Simulation summary

Q: What does hybrid DFT (HSE06) give for Ta$_{3}$ZrVN$_{5}$ (P3m1)?
A: The cell volume V (Z = 1) is 104.9 Å³.

Q: What does PET-OMat-S (machine-learned potential) give for Nb$_{4}$TaC$_{2}$N$_{3}$ (P$\bar{6}$m2)?
A: The cell volume V is 113.4 Å³, the number of atoms in the cell is 10 and the volume per atom is 11.34 Å³.

Q: What does hybrid DFT (HSE06) give for Ba$_{2}$CuMoO$_{6}$ (I4/mmm)?
A: The cell volume V is 266.2 Å³, the number of atoms in the cell is 20 and the volume per atom is 13.31 Å³.

Task: estimate the DFT (r2SCAN) result for Ba$_{6}$Cu$_{4}$Sc$_{3}$InO$_{10}$S$_{4}$ (Amm2).
Answer: cell volume V (56 atoms) 940.2 Å³ and volume per atom 16.79 Å³

Task: estimate the DFT (r2SCAN) result for nickel dioxide (Pbcn).
Answer: cell volume V (12 atoms) 102.1 Å³

Task: estimate the DFT-PBEsol result for Hf$_{2}$Zr$_{2}$Ta$_{3}$NbSn$_{4}$ (C2).
Answer: cell volume V 492.0 Å³ and number of formula units Z 2

Task: estimate the DFT (r2SCAN) result for Sc$_{2}$Ni$_{6}$B (Fm$\bar{3}$m).
Answer: cell volume V 423.7 Å³, number of atoms in the cell 36 and volume per atom 11.77 Å³

Q: What does DFT (r2SCAN) give for MgPd$_{5}$S (P4/mmm)?
A: The cell volume V is 106.6 Å³, the number of formula units Z is 1 and the volume per atom is 15.23 Å³.

Task: estimate the DFT-PBEsol result for Ca$_{4}$Sn$_{2}$TeSe$_{5}$ (C2/m) (remark: doubtful: it relaxed to a cell whose proportions differ from the given one's by over 8%).
Answer: cell volume V 645.9 Å³ and number of atoms in the cell 24

Q: What does DFT-PBEsol give for HfSn$_{3}$O$_{6}$ (P4/mmm)?
A: The cell volume V is 135.5 Å³ and the number of atoms in the cell is 10.

Task: estimate the DFT (r2SCAN) result for scheelite-type rubidium pertechnetate.
Answer: cell volume V 448.3 Å³ and number of formula units Z 4

Q: What does DFT (r2SCAN) give for ScAu$_{6}$Bi (P4/mmm)?
A: The cell volume V is 156.4 Å³ and the number of atoms in the cell is 8.

Task: estimate the DFT-PBEsol result for CoFePtNi (P2/m).
Answer: cell volume V (4 atoms) 48.17 Å³

Q: What does r²SCAN+U give for La$_{4}$Co$_{3}$IO$_{14}$ (P1)?
A: The cell volume V (22 atoms) is 292.8 Å³ and the volume per atom is 13.31 Å³.

Q: What does r²SCAN+rVV10 give for ordered CaTe$_{0.75}$S$_{0.25}$ (P$\bar{4}$3m)?
A: The cell volume V is 319.4 Å³ and the number of atoms in the cell is 8.

Q: What does SevenNet-0 (machine-learned potential) give for Y$_{2}$CoAl$_{8}$ (P4/mmm)?
A: The cell volume V is 198.1 Å³ and the number of atoms in the cell is 11.

Q: What does DFT-PBEsol give for TaNb$_{2}$C$_{3}$ (R32)?
A: The cell volume V (hexagonal axes) is 204.0 Å³ and the number of atoms in the cell is 18.

Task: estimate the DFT-PBEsol result for TiRhAl2 (P4/mmm).
Answer: cell volume V (Z = 1) 58.11 Å³ and volume per atom 14.53 Å³

Task: estimate the DFT (r2SCAN) result for Mg8Ir2In (C2/m).
Answer: cell volume V 460.9 Å³, number of atoms in the cell 22 and volume per atom 20.95 Å³

Task: estimate the optB88-vdW result for Sr2ScBiO6 (R-3).
Answer: cell volume V (hexagonal axes, Z = 3) 423.7 Å³ and volume per atom 14.12 Å³

Task: estimate the PBE+D3 result for LiO3Br (R3m).
Answer: cell volume V (hexagonal axes, Z = 3) 241.7 Å³

Q: What does DFT (LDA) give for In$_{3}$P$_{2}$Sb (I$\bar{4}$m2)?
A: The cell volume V is 328.9 Å³, the number of formula units Z is 2 and the volume per atom is 27.41 Å³.

Q: What does DFT (r2SCAN) give for Eu$_{2}$RhPd$_{2}$Si$_{3}$ (Amm2)?
A: The cell volume V is 301.0 Å³ and the number of formula units Z is 2.

Q: What does DFT (r2SCAN) give for Ba2YNbO6 (Fm-3m)?
A: The cell volume V is 605.3 Å³ and the number of atoms in the cell is 40.